[r2SCAN] Hf4C3 [R-3m, #166]: F_vib including zero-point energy at 50 K = 61 meV/atom, F_vib including zero-point energy at 100 K = 59 meV/atom, F_vib including zero-point energy at 200 K = 47 meV/atom, F_vib including zero-point energy at 298 K = 27 meV/atom, F_vib including zero-point energy at 600 K = -70 meV/atom, F_vib including zero-point energy at 1000 K = -255 meV/atom
[MGGAC] ScAgCuIn [F-43m, #216]: DOS within ~0.2 eV of E_F = 0.357 states/eV per atom, mean carrier speed at the Fermi energy = 6.139 10⁵ m/s
[HSE06] ordered Li2Si0.5Ge0.5S3 [Cm, #8], +1.5% biaxial strain in the (001) plane: theoretical energy band gap = 2.43 eV
[r2SCAN+rVV10] CdS (110) (F-43m)/NbFeSb (110) (F-43m) junction: separation work = 1.94 J m-2, minimum atom–atom distance between film and substrate = 2.25 Å, interface dipole potential step ΔV = 0.26 eV
[r2SCAN+rVV10] SrPaUS6 [P-31c, #163]: V_zz at the Sr nucleus = 1.06 ×10²¹ V/m², asymmetry parameter η of the Sr EFG tensor = 0.00, abs(C_Q) for Sr = 7.80 MHz, highest Sr NQR frequency = 1.30 MHz, V_zz at the S nucleus = 0.50 ×10²¹ V/m², asymmetry parameter η of the S EFG tensor = 0.88
[PBEsol+DMFT] BaSrTiSe4 [P21/m, #11], point defect Zr_Ti, 1 in 4: maximum long-time d-shell magnetic moment in the paramagnetic phase = 0.000 μ_B, maximum short-time (τ = 0) d-shell moment = 1.463 μ_B
[r2SCAN] Bi2PoO4Se [P4/mmm, #123]: ΔH_f = -1.04 eV/atom
[r2SCAN+rVV10] VWO4 [Pmc21, #26], on the lattice of TiVO4: net magnetic moment μ = 0.34 μ_B/atom
[HSE06+BSE] ZrO2 [P42/nmc], +2% uniaxial strain along [001]: E_b^exc of the direct-exciton ground state = 0.380 eV, spectral position of the lowest-energy bright exciton = 5.472 eV, 589 nm refractive index with excitonic contributions included = 2.331 [expt.: ZrO2 (tetragonal, P42/nmc): refractive index = 2.05 (film, visible region, approximate)]
[r2SCAN+SOC] BaPdCuSb2 [P4/nmm] (remark: doubtful): DOS within ~0.2 eV of E_F = 0.352 states/eV per atom
[r2SCAN+rVV10] Ba3Pt2Sb4 [C2/m, #12]: λ at the reflectance dip = 530 nm, minimum reflectance of the dip = 40 %
[r2SCAN] Th2(BO4)(PO4) [P21/c, #14]: elastic constant C11 = 194 GPa, elastic constant C12 = 113 GPa, elastic constant C13 = 108 GPa, elastic constant C22 = 273 GPa, elastic constant C23 = 139 GPa, elastic constant C33 = 213 GPa
[r2SCAN+rVV10] Ti0.524Zr0.476Te2 [P-3m1, #164], random substitutional alloy: mean nearest-neighbour Zr–Te distance = 2.89 Å, mean nearest-neighbour Ti–Te distance = 2.79 Å
[r2SCAN] YZr3N4 [Pm-3m, #221], point defect Ga_i (remark: with one N atom pushed out of its site): ΔV_rel(Ga_i) = 27.2 Å^3
[r2SCAN+U] MnAlO(PO4) [P21/c, #14]: mean phonon frequency ⟨ω⟩ for Mn atoms = 190 1/cm, mean phonon frequency ⟨ω⟩ for Al atoms = 485 1/cm, mean phonon frequency ⟨ω⟩ for P atoms = 653 1/cm, mean phonon frequency ⟨ω⟩ for O atoms = 515 1/cm
[r2SCAN] Ti2NiRh2CuAl2 [P-4m2, #115]: resistivity × MFP, worst axis = 24.7 ×10⁻¹⁶ Ω m²